r2SCAN predicts that LaHf₂Sn (space group Cmcm, #63) has a bulk modulus of 74 GPa. r2SCAN gives Sc2BiSe (space group R-3m) a mean net atomic charge of Sc from Bader analysis of 1.56 e, a mean net atomic charge of Bi from Bader analysis of -1.53 e and a mean net atomic charge of Se from Bader analysis of -1.58 e. HSE06 gives LaPdAuO₄ (space group C2/c, #15) (wavelength: 193) a real part of the complex refractive index at 193 nm from HSE06 bands of 2.40 and a birefringence at 193 nm from the HSE06 band structure of 0.300. r2SCAN predicts that Ti6ZnBi (space group P-6m2) has an absorptive part of the interband relative permittivity at 0.5 eV of 70, an absorptive part of the interband relative permittivity at 0.75 eV of 56, an absorptive part of the interband relative permittivity at 1 eV of 46, an absorptive part of the interband relative permittivity at 1.25 eV of 34, an absorptive part of the interband relative permittivity at 1.5 eV of 27 and an absorptive part of the interband relative permittivity at 2 eV of 21.